Compound; Symmetry; Functional; Result
C9H20ClO3PV; P-1; r2SCAN+rVV10; "field gradient Vzz (V) 5.45 ×10²¹ V/m²; field gradient's asymmetry (V) 0.07; quadrupole coupling size (V) 6.85 MHz; highest NQR line (V) 1.47 MHz; field gradient Vzz (P) 4.34 ×10²¹ V/m²; field gradient's asymmetry (P) 0.25"
OsYbF6; Fm-3m; DFT-r2SCAN; "field gradient Vzz (F) 14.2 ×10²¹ V/m²; field gradient's asymmetry (F) 0.22"
MnBi25O40; C2; r2SCAN+U; "field gradient Vzz (Mn) 0.186 ×10²¹ V/m²; field gradient's asymmetry (Mn) 0.66; quadrupole coupling size (Mn) 1.48 MHz; highest NQR line (Mn) 0.415 MHz"
Ag3BS4; Pmn2_1; DFT-r2SCAN; "field gradient Vzz (B) 0.20 ×10²¹ V/m²; field gradient's asymmetry (B) 0.06; quadrupole coupling size (B) 0.192 MHz; highest NQR line (B) 0.096 MHz"
CoLa4Ca; P2_1/m; DFT-r2SCAN; "field gradient Vzz (Ca) 0.60 ×10²¹ V/m²; field gradient's asymmetry (Ca) 0.68; quadrupole coupling size (Ca) 0.591 MHz; highest NQR line (Ca) 0.120 MHz; field gradient Vzz (Co) 4.38 ×10²¹ V/m²; field gradient's asymmetry (Co) 0.10"
Pd2Hf2Ge; P4/mbm; DFT-r2SCAN; "field gradient Vzz (Hf) -21.1 ×10²¹ V/m²; field gradient's asymmetry (Hf) 0.98; quadrupole coupling size (Hf) 1717 MHz; highest NQR line (Hf) 330 MHz; field gradient Vzz (Pd) -5.43 ×10²¹ V/m²; field gradient's asymmetry (Pd) 0.65"
CaZnFeAs2O10; P-1; r2SCAN+U; "field gradient Vzz (Ca) -6.01 ×10²¹ V/m²; field gradient's asymmetry (Ca) 0.47; quadrupole coupling size (Ca) 5.93 MHz; highest NQR line (Ca) 1.24 MHz; field gradient Vzz (Zn) 9.11 ×10²¹ V/m²; field gradient's asymmetry (Zn) 0.97"
ThGdKTe6; Amm2; r2SCAN+rVV10; "field gradient Vzz (K) 0.45 ×10²¹ V/m²; field gradient's asymmetry (K) 0.56; quadrupole coupling size (K) 0.663 MHz; highest NQR line (K) 0.348 MHz; field gradient Vzz (Gd) 1.63 ×10²¹ V/m²; field gradient's asymmetry (Gd) 0.62"
PtLa2Te; R3m; r2SCAN+rVV10; "field gradient Vzz (Te) 5.75 ×10²¹ V/m²; field gradient's asymmetry (Te) 0.00"
Rb2AgCl7; C2/m; r2SCAN+rVV10; "field gradient Vzz (Rb) 1.82 ×10²¹ V/m²; field gradient's asymmetry (Rb) 0.89; quadrupole coupling size (Rb) 5.89 MHz; highest NQR line (Rb) 3.31 MHz; field gradient Vzz (Ag) -8.08 ×10²¹ V/m²; field gradient's asymmetry (Ag) 0.02"
ZnAgZr; P6_3/mmc; DFT-r2SCAN; "field gradient Vzz (Zn) 5.25 ×10²¹ V/m²; field gradient's asymmetry (Zn) 0.00; quadrupole coupling size (Zn) 15.5 MHz; highest NQR line (Zn) 4.65 MHz"
UPtSrO6; P-31c; DFT-r2SCAN; "field gradient Vzz (Sr) -5.82 ×10²¹ V/m²; field gradient's asymmetry (Sr) 0.00; quadrupole coupling size (Sr) 42.9 MHz; highest NQR line (Sr) 7.16 MHz; field gradient Vzz (U) 30.0 ×10²¹ V/m²; field gradient's asymmetry (U) 0.00"
RuScY; I4mm; DFT-r2SCAN; "field gradient Vzz (Ru) 6.44 ×10²¹ V/m²; field gradient's asymmetry (Ru) 0.00; quadrupole coupling size (Ru) 71.6 MHz; highest NQR line (Ru) 21.5 MHz"
TiBiSbO6; P-31c; DFT-r2SCAN; "field gradient Vzz (Bi) -7.03 ×10²¹ V/m²; field gradient's asymmetry (Bi) 0.00; quadrupole coupling size (Bi) 71.7 MHz; highest NQR line (Bi) 12.0 MHz; field gradient Vzz (Ti) 1.77 ×10²¹ V/m²; field gradient's asymmetry (Ti) 0.00"
CrAgIO6; P-31c; DFT-r2SCAN; "field gradient Vzz (I) 5.14 ×10²¹ V/m²; field gradient's asymmetry (I) 0.04; quadrupole coupling size (I) 85.5 MHz; highest NQR line (I) 25.6 MHz; field gradient Vzz (O) 12.8 ×10²¹ V/m²; field gradient's asymmetry (O) 0.57"
CaP2S6; C2/c; DFT-r2SCAN; "field gradient Vzz (Ca) 1.93 ×10²¹ V/m²; field gradient's asymmetry (Ca) 0.40; quadrupole coupling size (Ca) 1.91 MHz; highest NQR line (Ca) 0.402 MHz; field gradient Vzz (P) -3.97 ×10²¹ V/m²; field gradient's asymmetry (P) 0.65"
AlLu3O6; R-3; DFT-r2SCAN; "field gradient Vzz (Lu) -13.9 ×10²¹ V/m²; field gradient's asymmetry (Lu) 0.22; quadrupole coupling size (Lu) 1177 MHz; highest NQR line (Lu) 251 MHz"
BIBO (BiB3O6); -; DFT-r2SCAN; "field gradient Vzz (Bi) -54.2 ×10²¹ V/m²; field gradient's asymmetry (Bi) 0.67; quadrupole coupling size (Bi) 553 MHz; highest NQR line (Bi) 88.8 MHz"
Sr3Pd; Cmcm; r2SCAN+rVV10; "field gradient Vzz (Pd) -4.67 ×10²¹ V/m²; field gradient's asymmetry (Pd) 0.94; quadrupole coupling size (Pd) 74.5 MHz; highest NQR line (Pd) 19.9 MHz"
KAlP2S7; C2; DFT-r2SCAN; "field gradient Vzz (K) 1.34 ×10²¹ V/m²; field gradient's asymmetry (K) 0.53; quadrupole coupling size (K) 1.96 MHz; highest NQR line (K) 1.02 MHz; field gradient Vzz (Al) -0.72 ×10²¹ V/m²; field gradient's asymmetry (Al) 0.33"
Zn2Au3Sc; P-3m1; DFT-r2SCAN; "field gradient Vzz (Sc) -0.54 ×10²¹ V/m²; field gradient's asymmetry (Sc) 0.00; quadrupole coupling size (Sc) 2.86 MHz; highest NQR line (Sc) 0.613 MHz"
Au3Pt2Pd2; C2/m; DFT-r2SCAN; "field gradient Vzz (Pd) -2.02 ×10²¹ V/m²; field gradient's asymmetry (Pd) 0.56; quadrupole coupling size (Pd) 32.3 MHz; highest NQR line (Pd) 9.18 MHz"
Bi2FeLa4; I4/mmm; r2SCAN+rVV10; "field gradient Vzz (Fe) -9.59 ×10²¹ V/m²; field gradient's asymmetry (Fe) 0.00; field gradient Vzz (Bi) -3.77 ×10²¹ V/m²; field gradient's asymmetry (Bi) 0.00; quadrupole coupling size (Bi) 38.5 MHz; highest NQR line (Bi) 6.41 MHz"
Sc2Pd4GaSi; Amm2; DFT-r2SCAN; "field gradient Vzz (Ga) -3.75 ×10²¹ V/m²; field gradient's asymmetry (Ga) 0.74; quadrupole coupling size (Ga) 15.5 MHz; highest NQR line (Ga) 8.43 MHz; field gradient Vzz (Si) 1.61 ×10²¹ V/m²; field gradient's asymmetry (Si) 0.48"
SnCuSeF; P4/nmm; DFT-r2SCAN; "field gradient Vzz (Se) 1.07 ×10²¹ V/m²; field gradient's asymmetry (Se) 0.00; field gradient Vzz (F) 1.00 ×10²¹ V/m²; field gradient's asymmetry (F) 0.00"
Pu2AgRbTe4; Cmcm; r2SCAN+rVV10; "field gradient Vzz (Rb) 0.92 ×10²¹ V/m²; field gradient's asymmetry (Rb) 0.47; quadrupole coupling size (Rb) 2.98 MHz; highest NQR line (Rb) 1.55 MHz; field gradient Vzz (Ag) -3.08 ×10²¹ V/m²; field gradient's asymmetry (Ag) 0.94"
ordered Mo2Ga0.5Al0.5C; P-6m2; DFT-r2SCAN; "field gradient Vzz (Ga) -12.5 ×10²¹ V/m²; field gradient's asymmetry (Ga) 0.00; quadrupole coupling size (Ga) 51.6 MHz; highest NQR line (Ga) 25.8 MHz; field gradient Vzz (Al) -4.01 ×10²¹ V/m²; field gradient's asymmetry (Al) 0.00"
VW2Cr; P4/mmm; DFT-r2SCAN; "field gradient Vzz (V) -0.68 ×10²¹ V/m²; field gradient's asymmetry (V) 0.00; quadrupole coupling size (V) 0.855 MHz; highest NQR line (V) 0.183 MHz; field gradient Vzz (W) 3.05 ×10²¹ V/m²; field gradient's asymmetry (W) 0.56"
Ga2Ru2BaC; P4/mmm; DFT-r2SCAN; "field gradient Vzz (Ba) -11.4 ×10²¹ V/m²; field gradient's asymmetry (Ba) 0.00; quadrupole coupling size (Ba) 64.9 MHz; highest NQR line (Ba) 32.4 MHz; field gradient Vzz (Ru) -3.51 ×10²¹ V/m²; field gradient's asymmetry (Ru) 0.71"
KCe(CO3)2; C2/c; r2SCAN+U; "field gradient Vzz (K) -0.73 ×10²¹ V/m²; field gradient's asymmetry (K) 0.42; quadrupole coupling size (K) 1.06 MHz; highest NQR line (K) 0.546 MHz; field gradient Vzz (C) 2.95 ×10²¹ V/m²; field gradient's asymmetry (C) 0.24"
Ag2Sc3Y; Pmc2_1; DFT-r2SCAN; "field gradient Vzz (Y) -2.17 ×10²¹ V/m²; field gradient's asymmetry (Y) 0.27"
TiPtSe4; P2/m; r2SCAN+rVV10; "field gradient Vzz (Ti) -1.44 ×10²¹ V/m²; field gradient's asymmetry (Ti) 0.77; quadrupole coupling size (Ti) 8.59 MHz; highest NQR line (Ti) 1.73 MHz"